Calculated properties

Calculations on the Mössbauer hyperfine parameters of 155Gd in Gd2S3O12 (space group R-3c) with r2SCAN meta-GGA yield an isomer shift δ at the Gd site referred to a source embedded in SmPd3 of 0.60 mm/s, a signed quadrupole coupling constant (QCC) of Gd of 1.23 mm/s, an EFG tensor eigenvalue V_zz for Gd of 2.80 ×10²¹ V/m² and an asymmetry parameter of the electric field gradient at Gd of 0.00. Calculations on the Mössbauer hyperfine parameters of 155Gd in TlCu4Gd (space group F-43m) with r2SCAN meta-GGA yield an isomer shift δ at the Gd site referred to a source embedded in SmPd3 of 0.33 mm/s, a signed quadrupole coupling constant (QCC) of Gd of -0.01 mm/s, an EFG tensor eigenvalue V_zz for Gd of -0.027 ×10²¹ V/m² and an asymmetry parameter of the electric field gradient at Gd of 0.00. With r2SCAN meta-GGA, we obtain for the Mössbauer hyperfine parameters of 155Gd in C14 Laves phase Os2Gd an isomer shift δ at the Gd site referred to a source embedded in SmPd3 of 0.23 mm/s, a signed quadrupole coupling constant (QCC) of Gd of -0.82 mm/s, an EFG tensor eigenvalue V_zz for Gd of -1.86 ×10²¹ V/m² and an asymmetry parameter of the electric field gradient at Gd of 0.00.